Compound, Space group, Case, Theory, Remark, Result
trigonal GeSb4Te7, -, "tellurium monovacancy, 2d position, fractional coordinates 1/3, 2/3, 0.65, growth conditions that best promote this defect", r²SCAN+rVV10 with HSE06 band edges, further charges may be stable, formation energy with Fermi level at valence band top (charge 0) 1.33 eV
WOBr4, I4, "Se on Br's site, in equilibrium with the phases into which the crystal would decompose", r²SCAN+rVV10 with HSE06 band edges, further charges may be stable, formation energy with Fermi level at valence band top (charge +2) -0.13 eV; formation energy with Fermi level at valence band top (charge +1) 0.33 eV; formation energy with Fermi level at valence band top (charge 0) 1.47 eV; formation energy with Fermi level at valence band top (charge -1) 2.65 eV